Calculated properties

r²SCAN predicts that Pd8AuGa2 (Immm) has a CIELAB lightness L* of 83, an a* value of 1, a b* coordinate in CIELAB colour space of 4 and a C* of 4.
SevenNet-0 (machine-learned potential) gives NbCo3Al2 (#123) (at p = 20 GPa) a min. optical phonon freq. at Γ (imag. as negative) of 102.6 cm⁻¹.
r²SCAN predicts that RbBrF6 (R-3) has a mean Bader basin volume V_Bader of Rb of 25.5 Å³, a mean Bader basin volume V_Bader of Br of 9.1 Å³ and a mean Bader basin volume V_Bader of F of 15.5 Å³.
r²SCAN+rVV10 predicts that C24H12B2N4O4 (#2) has an electron effective mass along an axis tilted 3 degrees from [1−10] of 1.2 m0, an electron effective mass along an axis tilted 15 degrees from [11−1] of 6.6 m0 and an electron effective mass along an axis tilted 13 degrees from [101] of 25 m0.
vdW-DF gives HfSnPtSe6 (#149) an electron band mass of 0.61 m0.
r²SCAN predicts that Zr2IrZn (Amm2) has a ρλ along the worst axis of 44.3 ×10⁻¹⁶ Ω m².
r²SCAN+rVV10 predicts that RhOSe (#15) has a theoretical density of 7.48 g/cm³, an energy above the convex hull of competing phases of 89 meV atom⁻¹, an E_coh per atom of 4.47 eV/atom and an electronic density of states at the Fermi level N(EF) of 0.59 per eV per atom.
r²SCAN+rVV10 gives non-crystalline B0.7Si0.3O1.65 (remark: a learned potential made the glass) a constant-volume specific heat (harmonic approximation, 500 K) of 1.13 J g⁻¹ K⁻¹ and a constant-volume specific heat (harmonic approximation, 600 K) of 1.22 J g⁻¹ K⁻¹.
r²SCAN+rVV10 gives Cs2IrBr6 (#225) a μ0M of 0.040 T and a spin polarization ratio at the Fermi level of -100 %.
HSE06 gives CdNiCl4 (#12) a magnitude of the largest Ni magnetic moment within atomic spheres of 1.70 μB.
r²SCAN predicts that Zr2PtAu3 (P4mm) has an elastic stiffness C11 of 212 GPa, an elastic stiffness C12 of 165 GPa, an elastic stiffness C13 of 122 GPa, an elastic stiffness C33 of 315 GPa, an elastic stiffness C44 of 66.3 GPa and an elastic stiffness C66 of 109 GPa.
r²SCAN predicts that Y2ZnGa (Fm-3m) (remark: metallic, and in good metals electrons carry most of the heat) has a B/G of 1.56, a longitudinal sound velocity of 4.73 km s⁻¹, a speed of sound (transverse waves) of 2.78 km s⁻¹, an average acoustic velocity of 3.08 km s⁻¹, a Debye temperature TD of 324 K and an amorphous limit of the lattice thermal conductivity of 0.72 W/m-K.
SevenNet-0 (machine-learned potential) predicts that TlUF6 (#148) has a Voigt–Reuss–Hill shear modulus of 5.19 GPa, an aggregate Young's modulus Y (VRH) of 13.83 GPa, a stiffness matrix element C11 of 28.85 GPa, a stiffness matrix element C12 of 15.55 GPa, a stiffness matrix element C13 of 5.75 GPa and a stiffness matrix element C33 of 18.83 GPa.
r²SCAN gives Pt5Cu2Al7 (#65) (biaxially strained by -2.4% in the (001) plane) an electronic density of states near the Fermi level (within about 0.4 eV) of 0.239 states/eV per atom and a mean in-plane stress (negative in compression) of -4.133 GPa.
r²SCAN+rVV10 gives AgAuSn2Se4 (Fmm2) an Ag 4d projected DOS at the Fermi level (states/eV per Ag atom) of 0.020, an Au 5d projected DOS at the Fermi level (states/eV per Au atom) of 0.080, a Sn 5s projected DOS at the Fermi level (states/eV per Sn atom) of 0.11, a Sn 5p projected DOS at the Fermi level (states/eV per Sn atom) of 0.12 and a Se 4p projected DOS at the Fermi level (states/eV per Se atom) of 0.15.
r²SCAN+rVV10 gives Rb3Na3CaBr8 (#166) a closest Ca–Br contact distance of 2.91 Å, a closest Na–Br contact distance of 2.99 Å and a closest Rb–Br contact distance of 3.37 Å.
a photodiode's simulation (drift-diffusion, with HSE06's gap and AMSET on r²SCAN's bands) predicts that KSb2Se4 (P-1) has an efficiency-bandwidth product of 0.00 GHz and a photodiode quantum efficiency (QE) at 780 nm of 0.00 %.
r²SCAN+U predicts that MnZrO3 (#148) has an AFM–PM transition temperature TN of 11 K, a mean-field ordering temperature of 28 K and a Weiss constant θ of -57 K.
r²SCAN+rVV10 with HSE06 band edges predicts that BiO2(100) with a Bi2SiO5(100) overlayer has a valence band step from the substrate to the film of 0.44 eV.
HSE06 + SOC predicts that CaY2Te4 (#10) has a thermopower S (undoped, best-conducting direction, 600 K) of -210 uV/K, a thermopower S (undoped, best-conducting direction, 900 K) of -173 uV/K, an undoped Seebeck coefficient along the second-best conducting direction at 600 K of -215 uV/K, an undoped Seebeck coefficient along the second-best conducting direction at 900 K of -187 uV/K, an intrinsic Seebeck coefficient along the least conductive principal axis at 600 K of 302 uV/K and an intrinsic Seebeck coefficient along the least conductive principal axis at 900 K of 103 uV/K.
r²SCAN+rVV10 gives LaPtSb (#186) a CIELAB lightness L* of 72, an a* value of 6, a b* coordinate in CIELAB colour space of 4 and a C* of 7.
HSE06+D3 predicts that ordered Sr0.5Ca0.5I2 (#10) has a mean interlayer distance of 7.148 Å.
GGA-PBEsol predicts that SbGaPAs (#160) has an E_form of 0.06 eV/atom.
HSE06 gives K2CdZn2S4 (#12) a computed Eg (direct) of 2.92 eV and a computed band gap in the presence of spin-orbit coupling of 2.92 eV.